According to r2SCAN+rVV10, C8H24F6N2Tc (space group R-3) has a depth of the opposite-spin VBM below the overall VBM of 2.74 eV and an opposite-spin conduction band edge above the CBM of 1.34 eV.
According to r2SCAN+U, Tl2Co(H2P2O7)2·2H2O (space group P-1) has a depth of the opposite-spin VBM below the overall VBM of 0.57 eV and an opposite-spin conduction band edge above the CBM of 0.64 eV.
According to r2SCAN+rVV10, PaY2Rb2Se6 (space group C2/m) has a depth of the opposite-spin VBM below the overall VBM of 1.73 eV and an opposite-spin conduction band edge above the CBM of 0.10 eV.
At the r2SCAN level, Y6ReO12 (space group R-3) shows a depth of the opposite-spin VBM below the overall VBM of 1.89 eV and an opposite-spin conduction band edge above the CBM of 0.33 eV.
At the r2SCAN level, VCr2AlS6 (space group R3) shows a depth of the opposite-spin VBM below the overall VBM of 0.31 eV and an opposite-spin conduction band edge above the CBM of 0.62 eV.
According to r2SCAN+U, MnFe3Cr2(PO4)6 (space group P1) has a depth of the opposite-spin VBM below the overall VBM of 0.73 eV and an opposite-spin conduction band edge above the CBM of 0.55 eV.
At the r2SCAN level, PaCeSi2O8 (space group I-4m2) shows a depth of the opposite-spin VBM below the overall VBM of 3.22 eV and an opposite-spin conduction band edge above the CBM of 0.33 eV.
According to r2SCAN+U, Co3(PO4)4 (space group P21/c) has a depth of the opposite-spin VBM below the overall VBM of 0.01 eV and an opposite-spin conduction band edge above the CBM of 0.75 eV.
According to r2SCAN, Ba2InF8 (space group C2/m) has a depth of the opposite-spin VBM below the overall VBM of 0.01 eV and an opposite-spin conduction band edge above the CBM of 5.44 eV.
At the r2SCAN level, RbK2AmV2O8 (space group P-3m1) shows a depth of the opposite-spin VBM below the overall VBM of 2.27 eV and an opposite-spin conduction band edge above the CBM of 1.16 eV.
According to r2SCAN+U, NpNaCsCl6 (space group P-31c) has a depth of the opposite-spin VBM below the overall VBM of 0.62 eV and an opposite-spin conduction band edge above the CBM of 0.65 eV.
According to r2SCAN+U, PuCd2HgO6 (space group P1) has a depth of the opposite-spin VBM below the overall VBM of 0.51 eV and an opposite-spin conduction band edge above the CBM of 0.53 eV.
At the r2SCAN+U level, NpMgNaBr6 (space group P-31c) shows a depth of the opposite-spin VBM below the overall VBM of 1.25 eV and an opposite-spin conduction band edge above the CBM of 0.85 eV.
At the r2SCAN+U level, NpAlF6 (space group Fm-3m) shows a depth of the opposite-spin VBM below the overall VBM of 4.63 eV and an opposite-spin conduction band edge above the CBM of 0.30 eV.
At the r2SCAN+rVV10 level, TaEuK5P4 (space group Cc) shows a depth of the opposite-spin VBM below the overall VBM of 1.18 eV and an opposite-spin conduction band edge above the CBM of 0.03 eV.
According to r2SCAN+rVV10, Eu2Sr2BaCl10 (space group I4/mmm) has a depth of the opposite-spin VBM below the overall VBM of 4.09 eV and an opposite-spin conduction band edge above the CBM of 0.15 eV.
According to r2SCAN+rVV10, GdYBr6 (space group C2) has a depth of the opposite-spin VBM below the overall VBM of 0.10 eV and an opposite-spin conduction band edge above the CBM of 0.54 eV.
At the r2SCAN+U level, MnBiCaO5 (space group P21/c) shows a depth of the opposite-spin VBM below the overall VBM of 1.02 eV and an opposite-spin conduction band edge above the CBM of 0.82 eV.
At the r2SCAN level, Eu(BF4)2 (space group C2/m) shows a depth of the opposite-spin VBM below the overall VBM of 6.51 eV and an opposite-spin conduction band edge above the CBM of 0.60 eV.
According to r2SCAN+U, Li2SrPuCl8 (space group P-1) has a depth of the opposite-spin VBM below the overall VBM of 0.05 eV and an opposite-spin conduction band edge above the CBM of 1.05 eV.
According to r2SCAN, Sn2CaF11 (space group Ibam) has a depth of the opposite-spin VBM below the overall VBM of 0.00 eV and an opposite-spin conduction band edge above the CBM of 2.82 eV.
At the r2SCAN+U level, MnNiCa2O6 (space group P312) shows a depth of the opposite-spin VBM below the overall VBM of 0.12 eV and an opposite-spin conduction band edge above the CBM of 0.06 eV.
According to r2SCAN, NaGdRe4O16·4H2O (space group P-4n2) has a depth of the opposite-spin VBM below the overall VBM of 0.00 eV and an opposite-spin conduction band edge above the CBM of 0.01 eV.
According to r2SCAN+U, Ti2LaSrO6 (space group Pc) has a depth of the opposite-spin VBM below the overall VBM of 3.16 eV and an opposite-spin conduction band edge above the CBM of 0.31 eV.
According to r2SCAN+rVV10, NpBaLiSe3 (space group Cmcm) has a depth of the opposite-spin VBM below the overall VBM of 1.54 eV and an opposite-spin conduction band edge above the CBM of 0.35 eV.
At the r2SCAN+U level, Cs3Tl2NpF9 (space group P-3m1) shows a depth of the opposite-spin VBM below the overall VBM of 0.03 eV and an opposite-spin conduction band edge above the CBM of 0.24 eV.
According to r2SCAN+U, FeNaF6 (space group P42nm) has a depth of the opposite-spin VBM below the overall VBM of 0.25 eV and an opposite-spin conduction band edge above the CBM of 0.26 eV.
According to r2SCAN+rVV10, C12H12Cl2CuN4O10 (space group P-1) has a depth of the opposite-spin VBM below the overall VBM of 0.46 eV and an opposite-spin conduction band edge above the CBM of 0.48 eV.
According to r2SCAN+U, MgFe3O13P3 (space group P21/m) has a depth of the opposite-spin VBM below the overall VBM of 0.05 eV and an opposite-spin conduction band edge above the CBM of 0.58 eV.
According to r2SCAN+U, MgV2O2F6 (space group P1) has a depth of the opposite-spin VBM below the overall VBM of 2.12 eV and an opposite-spin conduction band edge above the CBM of 0.86 eV.
At the r2SCAN+U+rVV10 level, V2OF7 (space group Pc) shows a depth of the opposite-spin VBM below the overall VBM of 2.14 eV and an opposite-spin conduction band edge above the CBM of 0.19 eV.
According to r2SCAN+U, Rb2UIBr5 (space group Cm) has a depth of the opposite-spin VBM below the overall VBM of 0.58 eV and an opposite-spin conduction band edge above the CBM of 1.04 eV.